Computed values

- chalcopyrite ZnSiAs<sub>2</sub> (#122): HSE06 + spin-orbit coupling undoped conductivity σ divided by scattering time τ at 900 K 0.00019 ×10¹⁸ per Ω m s
- In<sub>2</sub>ZnCu<sub>2</sub>S<sub>5</sub> (#8): HSE06 + spin-orbit coupling ratio of electrical conductivity to relaxation time along the highest-conductivity axis at 600 K without doping 7.4e-05 ×10¹⁸ per Ω m s, ratio of electrical conductivity to relaxation time along the highest-conductivity axis at 900 K without doping 0.0053 ×10¹⁸ per Ω m s, relaxation-time-normalized conductivity at 600 K (undoped, second-highest principal value) 5.7e-05 ×10¹⁸ per Ω m s, relaxation-time-normalized conductivity at 900 K (undoped, second-highest principal value) 0.0042 ×10¹⁸ per Ω m s, smallest eigenvalue of the σ/τ tensor at zero doping and 600 K 4.5e-05 ×10¹⁸ per Ω m s, smallest eigenvalue of the σ/τ tensor at zero doping and 900 K 0.0034 ×10¹⁸ per Ω m s
- Ca<sub>3</sub>Ge<sub>2</sub>As<sub>4</sub> (#14): r2SCAN + spin-orbit coupling (remark: The undoped crystal's own electrons and holes change the coefficient by 10 μV/K or more up to 10¹⁸ per cm³ at 900 K, and the second set's often at heavier doping and lower temperature too. Those values hang on the gap, and on giving electrons and holes the same relaxation time. r2SCAN usually makes a gap too narrow. In the DFT code and without spin-orbit coupling, HSE06 gives these bands a gap of 1.22 eV) ratio of electrical conductivity to relaxation time along the highest-conductivity axis at 600 K without doping 0.0015 ×10¹⁸ per Ω m s, ratio of electrical conductivity to relaxation time along the highest-conductivity axis at 900 K without doping 0.049 ×10¹⁸ per Ω m s, relaxation-time-normalized conductivity at 600 K (undoped, second-highest principal value) 0.00071 ×10¹⁸ per Ω m s, relaxation-time-normalized conductivity at 900 K (undoped, second-highest principal value) 0.024 ×10¹⁸ per Ω m s, smallest eigenvalue of the σ/τ tensor at zero doping and 600 K 0.00060 ×10¹⁸ per Ω m s, smallest eigenvalue of the σ/τ tensor at zero doping and 900 K 0.017 ×10¹⁸ per Ω m s
- YScO2Te (P21/m): HSE06 + spin-orbit coupling undoped conductivity σ divided by scattering time τ at 900 K 4.9e-05 ×10¹⁸ per Ω m s
- ZnCdSi<sub>2</sub>As<sub>4</sub> (#82): r2SCAN + spin-orbit coupling undoped conductivity σ divided by scattering time τ at 900 K 0.0024 ×10¹⁸ per Ω m s
- AlYC (#63): HSE06 + spin-orbit coupling conductivity-to-relaxation-time ratio (undoped, a direction, 300 K) 110 ×10¹⁸ per Ω m s, conductivity-to-relaxation-time ratio (undoped, a direction, 600 K) 100 ×10¹⁸ per Ω m s, conductivity-to-relaxation-time ratio (undoped, a direction, 900 K) 100 ×10¹⁸ per Ω m s, σ<sub>bb</sub>/τ at zero doping and T = 300 K 130 ×10¹⁸ per Ω m s, σ<sub>bb</sub>/τ at zero doping and T = 600 K 130 ×10¹⁸ per Ω m s, σ<sub>bb</sub>/τ at zero doping and T = 900 K 130 ×10¹⁸ per Ω m s
- rock-salt BaTe (Fm-3m): HSE06 + spin-orbit coupling undoped conductivity σ divided by scattering time τ at 900 K 3.3e-05 ×10¹⁸ per Ω m s
- Y<sub>2</sub>SrS<sub>4</sub> (#63): r2SCAN + spin-orbit coupling conductivity-to-relaxation-time ratio (undoped, a direction, 900 K) 0.00029 ×10¹⁸ per Ω m s, σ<sub>bb</sub>/τ at zero doping and T = 900 K 0.00014 ×10¹⁸ per Ω m s, ratio of c-axis electrical conductivity to relaxation time at 900 K without doping 0.00010 ×10¹⁸ per Ω m s
- Ba2PtO3 (Immm): HSE06 + spin-orbit coupling undoped conductivity σ divided by scattering time τ at 900 K 0.00068 ×10¹⁸ per Ω m s
- AgP3Se6 (C2): HSE06 + spin-orbit coupling ratio of electrical conductivity to relaxation time along the highest-conductivity axis at 900 K without doping 0.0014 ×10¹⁸ per Ω m s, relaxation-time-normalized conductivity at 900 K (undoped, second-highest principal value) 0.0011 ×10¹⁸ per Ω m s, smallest eigenvalue of the σ/τ tensor at zero doping and 900 K 0.00070 ×10¹⁸ per Ω m s
- brownmillerite In<sub>2</sub>Sr<sub>2</sub>O<sub>5</sub>: r2SCAN + spin-orbit coupling undoped conductivity σ divided by scattering time τ at 900 K 0.00065 ×10¹⁸ per Ω m s
- ZnHgTe<sub>2</sub> (#8): r2SCAN + spin-orbit coupling (remark: The undoped crystal's own electrons and holes change the coefficient by 10 μV/K or more up to 10¹⁸ per cm³ at 600 K and up to 10¹⁹ at 900 K, and the second set's often at heavier doping and lower temperature too. Those values, of which some even have their sign reversed, hang on the gap, and on giving electrons and holes the same relaxation time. r2SCAN usually makes a gap too narrow. HSE06 gives these bands a gap of 0.72 eV) undoped conductivity σ divided by scattering time τ at 300 K 0.0016 ×10¹⁸ per Ω m s, undoped conductivity σ divided by scattering time τ at 600 K 0.10 ×10¹⁸ per Ω m s, undoped conductivity σ divided by scattering time τ at 900 K 0.48 ×10¹⁸ per Ω m s
- In<sub>2</sub>SiTe<sub>6</sub> (#15): r2SCAN + spin-orbit coupling (remark: The undoped crystal's own electrons and holes change the coefficient by 10 μV/K or more up to 10¹⁹ per cm³ at 900 K, and the second set's often at heavier doping and lower temperature too. Those values, of which some even have their sign reversed, hang on the gap, and on giving electrons and holes the same relaxation time. r2SCAN usually makes a gap too narrow. HSE06 gives these bands a gap of 1.22 eV) ratio of electrical conductivity to relaxation time along the highest-conductivity axis at 600 K without doping 0.0040 ×10¹⁸ per Ω m s, ratio of electrical conductivity to relaxation time along the highest-conductivity axis at 900 K without doping 0.10 ×10¹⁸ per Ω m s, relaxation-time-normalized conductivity at 600 K (undoped, second-highest principal value) 0.0013 ×10¹⁸ per Ω m s, relaxation-time-normalized conductivity at 900 K (undoped, second-highest principal value) 0.035 ×10¹⁸ per Ω m s, smallest eigenvalue of the σ/τ tensor at zero doping and 600 K 0.0012 ×10¹⁸ per Ω m s, smallest eigenvalue of the σ/τ tensor at zero doping and 900 K 0.032 ×10¹⁸ per Ω m s
- Ag<sub>2</sub>AsPSe<sub>4</sub> (#1): r2SCAN + spin-orbit coupling undoped conductivity σ divided by scattering time τ at 900 K 0.00066 ×10¹⁸ per Ω m s
- LaAsP4 (P21/m): r2SCAN + spin-orbit coupling (remark: The undoped crystal's own electrons and holes change the coefficient by 10 μV/K or more up to 10¹⁸ per cm³ at 300 K, up to 10¹⁹ at 600 K and up to 10²⁰ at 900 K, and the second set's often at heavier doping and lower temperature too. Those values, of which some even have their sign reversed, hang on the gap, and on giving electrons and holes the same relaxation time. r2SCAN usually makes a gap too narrow. HSE06 gives these bands a gap of 0.63 eV) ratio of electrical conductivity to relaxation time along the highest-conductivity axis at 300 K without doping 0.015 ×10¹⁸ per Ω m s, ratio of electrical conductivity to relaxation time along the highest-conductivity axis at 600 K without doping 0.61 ×10¹⁸ per Ω m s, ratio of electrical conductivity to relaxation time along the highest-conductivity axis at 900 K without doping 2.6 ×10¹⁸ per Ω m s, relaxation-time-normalized conductivity at 300 K (undoped, second-highest principal value) 0.0094 ×10¹⁸ per Ω m s, relaxation-time-normalized conductivity at 600 K (undoped, second-highest principal value) 0.38 ×10¹⁸ per Ω m s, relaxation-time-normalized conductivity at 900 K (undoped, second-highest principal value) 1.6 ×10¹⁸ per Ω m s
- Bi2Te2Se (P21/m): r2SCAN + spin-orbit coupling (remark: The undoped crystal's own electrons and holes change the coefficient by 10 μV/K or more up to 10¹⁹ per cm³ at 300 K, up to 10²⁰ at 600 K and up to 10²¹ at 900 K, and the second set's often at heavier doping and lower temperature too. Those values, of which some even have their sign reversed, hang on the gap, and on giving electrons and holes the same relaxation time. r2SCAN usually makes a gap too narrow. HSE06 gives these bands a gap of 0.17 eV) ratio of electrical conductivity to relaxation time along the highest-conductivity axis at 300 K without doping 1.1 ×10¹⁸ per Ω m s, ratio of electrical conductivity to relaxation time along the highest-conductivity axis at 600 K without doping 8.4 ×10¹⁸ per Ω m s, ratio of electrical conductivity to relaxation time along the highest-conductivity axis at 900 K without doping 23 ×10¹⁸ per Ω m s, relaxation-time-normalized conductivity at 300 K (undoped, second-highest principal value) 0.46 ×10¹⁸ per Ω m s, relaxation-time-normalized conductivity at 600 K (undoped, second-highest principal value) 2.5 ×10¹⁸ per Ω m s, relaxation-time-normalized conductivity at 900 K (undoped, second-highest principal value) 5.3 ×10¹⁸ per Ω m s
- ZnHgS<sub>2</sub> (#31): r2SCAN + spin-orbit coupling (remark: The undoped crystal's own electrons and holes change the coefficient by 10 μV/K or more up to 10¹⁸ per cm³ at 900 K, and the second set's often at heavier doping and lower temperature too. Those values hang on the gap, and on giving electrons and holes the same relaxation time. r2SCAN usually makes a gap too narrow. HSE06 gives these bands a gap of 1.48 eV) undoped conductivity σ divided by scattering time τ at 600 K 0.0012 ×10¹⁸ per Ω m s, undoped conductivity σ divided by scattering time τ at 900 K 0.033 ×10¹⁸ per Ω m s
- rock-salt CdS (#225): r2SCAN + spin-orbit coupling (remark: The undoped crystal's own electrons and holes change the coefficient by 10 μV/K or more up to 10¹⁸ per cm³ at 600 K and up to 10¹⁹ at 900 K, and the second set's often at heavier doping and lower temperature too. Those values, of which some even have their sign reversed, hang on the gap, and on giving electrons and holes the same relaxation time. r2SCAN usually makes a gap too narrow. HSE06 gives these bands a gap of 1.23 eV) undoped conductivity σ divided by scattering time τ at 600 K 0.025 ×10¹⁸ per Ω m s, undoped conductivity σ divided by scattering time τ at 900 K 0.45 ×10¹⁸ per Ω m s
- CaSrAs<sub>2</sub> (#189): r2SCAN + spin-orbit coupling (remark: The undoped crystal's own electrons and holes change the coefficient by 10 μV/K or more up to 10¹⁸ per cm³ at 300 K, up to 10¹⁹ at 600 K and up to 10²⁰ at 900 K, and the second set's often at heavier doping and lower temperature too. Those values, of which some even have their sign reversed, hang on the gap, and on giving electrons and holes the same relaxation time. r2SCAN usually makes a gap too narrow. HSE06 gives these bands a gap of 0.57 eV) undoped conductivity σ divided by scattering time τ at 300 K 0.023 ×10¹⁸ per Ω m s, undoped conductivity σ divided by scattering time τ at 600 K 0.84 ×10¹⁸ per Ω m s, undoped conductivity σ divided by scattering time τ at 900 K 3.4 ×10¹⁸ per Ω m s
- BaTe<sub>2</sub> (#62): r2SCAN + spin-orbit coupling (remark: The undoped crystal's own electrons and holes change the coefficient by 10 μV/K or more up to 10¹⁸ per cm³ at 600 K and up to 10¹⁹ at 900 K, and the second set's often at heavier doping and lower temperature too. Those values, of which some even have their sign reversed, hang on the gap, and on giving electrons and holes the same relaxation time. r2SCAN usually makes a gap too narrow. HSE06 gives these bands a gap of 0.76 eV) ratio of c-axis electrical conductivity to relaxation time at 300 K without doping 1.8e-05 ×10¹⁸ per Ω m s, ratio of c-axis electrical conductivity to relaxation time at 600 K without doping 0.012 ×10¹⁸ per Ω m s, ratio of c-axis electrical conductivity to relaxation time at 900 K without doping 0.11 ×10¹⁸ per Ω m s
- Al<sub>2</sub>CS (#115): r2SCAN + spin-orbit coupling (remark: The undoped crystal's own electrons and holes change the coefficient by 10 μV/K or more up to 10¹⁸ per cm³ at 900 K, and the second set's often at heavier doping and lower temperature too. Those values hang on the gap, and on giving electrons and holes the same relaxation time. r2SCAN usually makes a gap too narrow. HSE06 gives these bands a gap of 1.18 eV) conductivity-to-relaxation-time ratio (undoped, a direction, 600 K) 0.0014 ×10¹⁸ per Ω m s, conductivity-to-relaxation-time ratio (undoped, a direction, 900 K) 0.045 ×10¹⁸ per Ω m s, ratio of c-axis electrical conductivity to relaxation time at 600 K without doping 0.0016 ×10¹⁸ per Ω m s, ratio of c-axis electrical conductivity to relaxation time at 900 K without doping 0.046 ×10¹⁸ per Ω m s
- RhSc<sub>3</sub>C<sub>4</sub> (#12): r2SCAN + spin-orbit coupling (remark: The undoped crystal's own electrons and holes change the coefficient by 10 μV/K or more up to 10²¹ per cm³ at 300 K, up to 10²¹ at 600 K and up to 10²¹ at 900 K, and the second set's often at heavier doping and lower temperature too. Those values hang on the overlap, and on giving electrons and holes the same relaxation time. r2SCAN can close a real gap) undoped conductivity σ divided by scattering time τ at 300 K 73 ×10¹⁸ per Ω m s, undoped conductivity σ divided by scattering time τ at 600 K 80 ×10¹⁸ per Ω m s, undoped conductivity σ divided by scattering time τ at 900 K 90 ×10¹⁸ per Ω m s
- InAgF<sub>4</sub> (#14): r2SCAN + spin-orbit coupling (remark: The undoped crystal's own electrons and holes change the coefficient by 10 μV/K or more up to 10¹⁸ per cm³ at 900 K, and the second set's often at heavier doping and lower temperature too. Those values hang on the gap, and on giving electrons and holes the same relaxation time. r2SCAN usually makes a gap too narrow. HSE06 gives these bands a gap of 2.61 eV; The holes are so heavy that they may hop rather than move in bands, which the calculation assumes) undoped conductivity σ divided by scattering time τ at 900 K 0.010 ×10¹⁸ per Ω m s
- RhAsO4 (I41md): r2SCAN + spin-orbit coupling (remark: The undoped crystal's own electrons and holes change the coefficient by 10 μV/K or more up to 10¹⁹ per cm³ at 300 K, up to 10²⁰ at 600 K and up to 10²¹ at 900 K, and the second set's often at heavier doping and lower temperature too. Those values, of which some even have their sign reversed, hang on the gap, and on giving electrons and holes the same relaxation time. r2SCAN usually makes a gap too narrow. HSE06 gives these bands a gap of 1.50 eV) conductivity-to-relaxation-time ratio (undoped, a direction, 300 K) 0.028 ×10¹⁸ per Ω m s, conductivity-to-relaxation-time ratio (undoped, a direction, 600 K) 0.99 ×10¹⁸ per Ω m s, conductivity-to-relaxation-time ratio (undoped, a direction, 900 K) 3.9 ×10¹⁸ per Ω m s, ratio of c-axis electrical conductivity to relaxation time at 300 K without doping 0.010 ×10¹⁸ per Ω m s, ratio of c-axis electrical conductivity to relaxation time at 600 K without doping 0.37 ×10¹⁸ per Ω m s, ratio of c-axis electrical conductivity to relaxation time at 900 K without doping 1.5 ×10¹⁸ per Ω m s